Calculated properties

indium(III) oxide (space group Pnma, No. 62) / hybrid DFT (HSE06) / calculated direct gap Eg^dir 1.74 eV / calculated energy gap including spin-orbit interaction 1.68 eV [observed: In2O3 (bixbyite, Ia-3): band gap 2.9 eV, band gap 2.7 eV (indirect, from optical absorption, approximate)]
ordered K0.5Li0.5F (space group P4/nmm, No. 129) / hybrid DFT (HSE06) / calculated direct gap Eg^dir 9.14 eV / calculated energy gap including spin-orbit interaction 8.90 eV
NaSnSb (space group P63mc, No. 186) / hybrid DFT (HSE06) / calculated direct gap Eg^dir 0.68 eV / calculated energy gap including spin-orbit interaction 0.00 eV
Rb2CaThO4 (space group P2/m, No. 10) / hybrid DFT (HSE06) / calculated direct gap Eg^dir 4.69 eV / calculated energy gap including spin-orbit interaction 4.44 eV / calculated direct gap Eg,dir with spin-orbit coupling included 4.59 eV
Cu2ZnSnSe3S (space group P1, No. 1) / DFT (r2SCAN) / calculated direct gap Eg^dir 0.19 eV / calculated energy gap including spin-orbit interaction 0.17 eV [observed: Cu2ZnSn(S0.25Se0.75)4 (alloy, kesterite, I-4): optical gap 1.1 eV (film, solar cell absorber, S/(S+Se) ratio by EDS, external quantum efficiency)]
orthorhombic iodine (space group Cmce, No. 64), using the r2SCAN-rVV10 relaxed structure / PBE0 / calculated direct gap Eg^dir 2.67 eV [observed: band gap 1.3 eV]
NaZrVO5 (space group C2/c, No. 15) / hybrid DFT (HSE06) / calculated direct gap Eg^dir 4.08 eV / calculated energy gap including spin-orbit interaction 4.07 eV
Na2CdSe2 (space group P3m1, No. 156) / r²SCAN+rVV10 / calculated direct gap Eg^dir 1.06 eV
BaLaZnRuO6 (space group P1, No. 1) / hybrid DFT (HSE06) / calculated direct gap Eg^dir 2.68 eV
MgCdTeSe (space group R3m) / HSE06+D3 / calculated direct gap Eg^dir 1.92 eV / calculated energy gap including spin-orbit interaction 1.62 eV / volumetric mass density 4.86 g cm⁻³ / formation energy with respect to competing phases 109 meV atom⁻¹
LaIr2O6 (space group P-31m) / hybrid DFT (HSE06) / calculated direct gap Eg^dir 0.81 eV
alpha-VO(TeO3) (space group P21/c) / hybrid DFT (HSE06) / calculated direct gap Eg^dir 2.73 eV / calculated energy gap including spin-orbit interaction 2.61 eV
NaLaPo2 (space group R-3m, No. 166) / hybrid DFT (HSE06) / calculated direct gap Eg^dir 2.61 eV / calculated energy gap including spin-orbit interaction 0.96 eV / calculated direct gap Eg,dir with spin-orbit coupling included 1.94 eV
Pb2NiF6 (space group P42/ncm) / r²SCAN+U / calculated direct gap Eg^dir 4.54 eV
SbPSe3 (space group Pnma, No. 62) / hybrid DFT (HSE06) / calculated direct gap Eg^dir 0.97 eV / calculated energy gap including spin-orbit interaction 0.71 eV / calculated direct gap Eg,dir with spin-orbit coupling included 0.95 eV
Rb2Sm2PaTe6 (space group C2/m, No. 12) / hybrid DFT (HSE06) (remark: 4f levels left out) / calculated direct gap Eg^dir 2.16 eV